Crystal & Space group & System & Method & Remark & Result \\
\hline
Ta$_{4}$Ga$_{2}$N & Pbam & neutral Ta vacancy (15-fold site), 28-atom cell & r2SCAN & - & maximum change in position of a host atom 0.231 angstrom \\
RbSnClF$_{2}$ & Cm & - & r²SCAN+rVV10 & - & average Bader volume of Rb 26.4 Å³; average Bader volume of Sn 25.0 Å³; average Bader volume of Cl 33.6 Å³; average Bader volume of F 16.6 Å³ \\
Sr$_{0.75}$Ca$_{0.25}$WO$_{4}$ & I4$_{1}$/a & configurationally random alloy & r2SCAN & - & average Sr–O nearest-neighbor distance 2.58 angstrom; average Ca–O nearest-neighbor distance 2.50 angstrom \\
ScRuAl & Pnma & - & r2SCAN & - & wavelength of the reflectance dip 610 nm; reflectivity at the dip 54 % \\
SrCuP & P-6m2 & neutral antisite Cu on the P sublattice, 24-atom cell & r²SCAN+SOC & - & N(E) within ~0.4 eV of E$_{F}$ 0.319 states/eV per atom \\
Ti4Mo2C3P3 & C2/c & - & r2SCAN & - & E$_{form}$ -0.93 eV/atom \\
CdGaAsSe & R3m & - & r2SCAN & - & lowest optical-branch frequency at the BZ center (negative for an imaginary mode) 45.57 1/cm \\
BaSr(SeO3)2 & R-3 & electrons & r²SCAN + spin-orbit coupling & - & Seebeck coefficient S at T = 300 K and doping concentration 1e+18 cm⁻³ -729 μV/K; Seebeck coefficient S at T = 300 K and doping concentration 1e+19 cm⁻³ -531 μV/K; Seebeck coefficient S at T = 300 K and doping concentration 1e+20 cm⁻³ -333 μV/K; Seebeck coefficient S at T = 300 K and doping concentration 1e+21 cm⁻³ -138 μV/K \\
Re/ZnTe(001) interface & - & - & r2SCAN & - & interfacial energy 1.81 J m⁻² \\
W$_{2}$SeS$_{3}$ & P-6m2 & - & r²SCAN shifted to the HSE06 gap + spin-orbit coupling & - & computed onset–gap separation (E$_{onset}$ − E$_{gap}$) 0.67 eV; E$_{onset}$ (direct absorption, α = 10/μm) 2.32 eV; coefficient of direct absorption for 589 nm light 5.5 per μm; theoretical maximum power conversion efficiency of a 0.5 μm thick solar cell from direct absorption 15.7 % \\
SrCa$_{3}$Se$_{4}$ & P4/mmm & - & r²SCAN+rVV10 & without LO-TO splitting & top zone-centre optical mode 220 1/cm \\
Sr$_{2}$BrCl$_{3}$ & Amm2 & - & HSE06 & - & computed E$_{g}$^dir 6.12 eV; computed band-gap energy (incl. SOC) 6.07 eV \\